Formula; Symmetry; Functional; Result
ZnPt3Y3; #63; r²SCAN; "energy above the convex hull 50 meV/atom; cohesion energy 5.58 eV/atom; density of states at the Fermi level 0.61 per eV per atom; bare electronic specific heat coefficient γ 10.01 mJ/(mol K²); D_calc 10.27 g cm⁻³; formation energy E_f calculated with spin–orbit coupling (SOC) -1.149 eV/atom"
Ag5SF2; #8; r²SCAN; "energy above the convex hull 62 meV/atom; cohesion energy 2.99 eV/atom; density of states at the Fermi level 0.14 per eV per atom; bare electronic specific heat coefficient γ 2.72 mJ/(mol K²); D_calc 7.71 g cm⁻³"
Mn6CoRu; Cmmm; r²SCAN; "energy above the convex hull 23 meV/atom; cohesion energy 3.94 eV/atom; density of states at the Fermi level 0.35 per eV per atom; bare electronic specific heat coefficient γ 6.56 mJ/(mol K²); D_calc 7.55 g cm⁻³"
In6Au5; #12; r²SCAN; "energy above the convex hull 97 meV/atom; cohesion energy 3.06 eV/atom; density of states at the Fermi level 0.39 per eV per atom; bare electronic specific heat coefficient γ 10.2 mJ/(mol K²); D_calc 10.3 g cm⁻³; formation energy E_f calculated with spin–orbit coupling (SOC) -0.194 eV/atom"
Sn2CuPd6; #136; r²SCAN; "energy above the convex hull 5 meV/atom; cohesion energy 4.33 eV/atom; density of states at the Fermi level 0.39 per eV per atom; bare electronic specific heat coefficient γ 8.28 mJ/(mol K²); D_calc 11.12 g cm⁻³; formation energy E_f calculated with spin–orbit coupling (SOC) -0.435 eV/atom"
RhCaSbO6; #163; r²SCAN; "energy above the convex hull 102 meV/atom; cohesion energy 4.67 eV/atom; density of states at the Fermi level 0.21 per eV per atom; bare electronic specific heat coefficient γ 4.32 mJ/(mol K²); D_calc 5.10 g cm⁻³; formation energy E_f calculated with spin–orbit coupling (SOC) -1.657 eV/atom"
FeV2; #164; r²SCAN; "energy above the convex hull 24 meV/atom; cohesion energy 4.74 eV/atom; density of states at the Fermi level 0.68 per eV per atom; bare electronic specific heat coefficient γ 4.83 mJ/(mol K²); D_calc 6.85 g cm⁻³"
Ga9Co3Gd2; #63; r²SCAN; "energy above the convex hull 1 meV/atom; cohesion energy 3.85 eV/atom; density of states at the Fermi level 0.35 per eV per atom; bare electronic specific heat coefficient γ 11.6 mJ/(mol K²); D_calc 8.53 g cm⁻³"
Ga2AgCuCa; #119; r²SCAN; "energy above the convex hull 71 meV/atom; cohesion energy 3.20 eV/atom; density of states at the Fermi level 0.46 per eV per atom; bare electronic specific heat coefficient γ 5.40 mJ/(mol K²); D_calc 6.11 g cm⁻³"
IrFeSr2; #160; r2SCAN+rVV10; "energy above the convex hull 67 meV/atom; cohesion energy 4.21 eV/atom; density of states at the Fermi level 0.56 per eV per atom; bare electronic specific heat coefficient γ 5.32 mJ/(mol K²); D_calc 5.63 g cm⁻³; formation energy E_f calculated with spin–orbit coupling (SOC) -0.093 eV/atom"
Na5Ce2F12; C2/m; r2SCAN+U; "energy above the convex hull 56 meV/atom; density of states at the Fermi level 0.56 per eV per atom; bare electronic specific heat coefficient γ 25.1 mJ/(mol K²); D_calc 3.97 g cm⁻³"
Sb3As; #25; r2SCAN+rVV10; "energy above the convex hull 35 meV/atom; cohesion energy 2.83 eV/atom; density of states at the Fermi level 0.09 per eV per atom; bare electronic specific heat coefficient γ 0.80 mJ/(mol K²); D_calc 6.46 g cm⁻³; formation energy E_f calculated with spin–orbit coupling (SOC) 0.031 eV/atom"
In2Pt8Mg; #71; r²SCAN; "energy above the convex hull 69 meV/atom; cohesion energy 5.18 eV/atom; density of states at the Fermi level 0.73 per eV per atom; bare electronic specific heat coefficient γ 18.9 mJ/(mol K²); D_calc 16.31 g cm⁻³; formation energy E_f calculated with spin–orbit coupling (SOC) -0.427 eV/atom"
MgZnAl; Imma; r²SCAN; "energy above the convex hull 31 meV/atom; cohesion energy 2.32 eV/atom; density of states at the Fermi level 0.36 per eV per atom; bare electronic specific heat coefficient γ 2.55 mJ/(mol K²); D_calc 3.74 g cm⁻³"
HfFeRhGa; F-43m; r²SCAN; "energy above the convex hull 107 meV/atom; cohesion energy 5.37 eV/atom; density of states at the Fermi level 0.10 per eV per atom; bare electronic specific heat coefficient γ 0.92 mJ/(mol K²); D_calc 11.69 g cm⁻³; formation energy E_f calculated with spin–orbit coupling (SOC) -0.552 eV/atom"
HgNa5S3; #15; r²SCAN; "energy above the convex hull 70 meV/atom; cohesion energy 2.67 eV/atom; density of states at the Fermi level 0.05 per eV per atom; bare electronic specific heat coefficient γ 1.08 mJ/(mol K²); D_calc 3.22 g cm⁻³; formation energy E_f calculated with spin–orbit coupling (SOC) -1.036 eV/atom"
Sc2MgAu; P4/mmm; r²SCAN; "energy above the convex hull 66 meV/atom; cohesion energy 3.77 eV/atom; density of states at the Fermi level 0.28 per eV per atom; bare electronic specific heat coefficient γ 2.60 mJ/(mol K²); D_calc 6.35 g cm⁻³; formation energy E_f calculated with spin–orbit coupling (SOC) -0.492 eV/atom"
In2Rh3Mg; #65; r²SCAN; "energy above the convex hull 20 meV/atom; cohesion energy 4.39 eV/atom; density of states at the Fermi level 0.25 per eV per atom; bare electronic specific heat coefficient γ 3.54 mJ/(mol K²); D_calc 9.81 g cm⁻³"
Pt2RhY3; #65; r²SCAN; "energy above the convex hull 51 meV/atom; cohesion energy 6.00 eV/atom; density of states at the Fermi level 0.47 per eV per atom; bare electronic specific heat coefficient γ 6.66 mJ/(mol K²); D_calc 10.14 g cm⁻³; formation energy E_f calculated with spin–orbit coupling (SOC) -1.116 eV/atom"
Al4Pt3Sr2Ge; #115; r²SCAN; "energy above the convex hull 87 meV/atom; cohesion energy 4.79 eV/atom; density of states at the Fermi level 0.49 per eV per atom; bare electronic specific heat coefficient γ 11.5 mJ/(mol K²); D_calc 7.81 g cm⁻³; formation energy E_f calculated with spin–orbit coupling (SOC) -0.884 eV/atom"
LaIn3Te4; R-3m; r2SCAN+rVV10; "energy above the convex hull 118 meV/atom; cohesion energy 3.54 eV/atom; density of states at the Fermi level 0.20 per eV per atom; bare electronic specific heat coefficient γ 3.76 mJ/(mol K²); D_calc 6.25 g cm⁻³; formation energy E_f calculated with spin–orbit coupling (SOC) -0.760 eV/atom"
PtBa6As2N; #14; r2SCAN+rVV10; "energy above the convex hull 63 meV/atom; cohesion energy 4.04 eV/atom; density of states at the Fermi level 0.09 per eV per atom; bare electronic specific heat coefficient γ 2.1 mJ/(mol K²); D_calc 5.74 g cm⁻³; formation energy E_f calculated with spin–orbit coupling (SOC) -0.982 eV/atom"
CuPtFe2; #65; r²SCAN; "energy above the convex hull 66 meV/atom; cohesion energy 4.85 eV/atom; density of states at the Fermi level 0.50 per eV per atom; bare electronic specific heat coefficient γ 4.76 mJ/(mol K²); D_calc 11.84 g cm⁻³; formation energy E_f calculated with spin–orbit coupling (SOC) -0.123 eV/atom"
Ta2NiCaN4; #63; r²SCAN; "energy above the convex hull 119 meV/atom; cohesion energy 6.33 eV/atom; density of states at the Fermi level 0.25 per eV per atom; bare electronic specific heat coefficient γ 4.64 mJ/(mol K²); D_calc 9.65 g cm⁻³; formation energy E_f calculated with spin–orbit coupling (SOC) -1.095 eV/atom"
CsCaFe2Cl8; C2/m; r2SCAN+U+rVV10; "energy above the convex hull 94 meV/atom; density of states at the Fermi level 0.74 per eV per atom; bare electronic specific heat coefficient γ 21.0 mJ/(mol K²); D_calc 2.62 g cm⁻³"
ordered CaGa0.5Al0.5; #63; r²SCAN; "energy above the convex hull 19 meV/atom; cohesion energy 3.05 eV/atom; density of states at the Fermi level 0.53 per eV per atom; bare electronic specific heat coefficient γ 2.48 mJ/(mol K²); D_calc 2.99 g cm⁻³"
1T-CrSe2; -; r2SCAN+rVV10; "energy above the convex hull 43 meV/atom; cohesion energy 3.70 eV/atom; density of states at the Fermi level 0.49 per eV per atom; bare electronic specific heat coefficient γ 3.51 mJ/(mol K²); D_calc 5.74 g cm⁻³"
VZrSb; #139; r²SCAN; "energy above the convex hull 14 meV/atom; cohesion energy 4.87 eV/atom; density of states at the Fermi level 0.61 per eV per atom; bare electronic specific heat coefficient γ 4.29 mJ/(mol K²); D_calc 7.36 g cm⁻³; formation energy E_f calculated with spin–orbit coupling (SOC) -0.567 eV/atom"
TlPdPuS3; Cmcm; r²SCAN; "energy above the convex hull 77 meV/atom; cohesion energy 4.17 eV/atom; density of states at the Fermi level 0.21 per eV per atom; bare electronic specific heat coefficient γ 3.00 mJ/(mol K²); D_calc 7.70 g cm⁻³; formation energy E_f calculated with spin–orbit coupling (SOC) -1.106 eV/atom"
NiMnCaP2; #119; r²SCAN; "energy above the convex hull 87 meV/atom; cohesion energy 4.22 eV/atom; density of states at the Fermi level 0.44 per eV per atom; bare electronic specific heat coefficient γ 5.15 mJ/(mol K²); D_calc 4.70 g cm⁻³"
GaPd3Sr2Si4; #115; r²SCAN; "energy above the convex hull 20 meV/atom; cohesion energy 4.39 eV/atom; density of states at the Fermi level 0.35 per eV per atom; bare electronic specific heat coefficient γ 8.2 mJ/(mol K²); D_calc 6.03 g cm⁻³"
AlIn2Mg5; #139; r²SCAN; "energy above the convex hull 47 meV/atom; cohesion energy 2.18 eV/atom; density of states at the Fermi level 0.39 per eV per atom; bare electronic specific heat coefficient γ 7.36 mJ/(mol K²); D_calc 3.61 g cm⁻³"